Simulation summary

Calculations on Ag5ZnAs (space group P4/mmm, no. 123) with DFT (PBEsol) (remark: doubtful: it relaxed to a cell whose proportions differ from the given one's by over 8%) yield a unit cell volume (7 atoms) of 122.7 Å³. With PET-OMat-S+D3(BJ) (machine-learned potential), we obtain for CdCl2-type CdBr2 (space group R-3m, no. 166) a conventional cell volume (hexagonal axes) of 262.8 Å³ and a number of atoms in the cell of 9.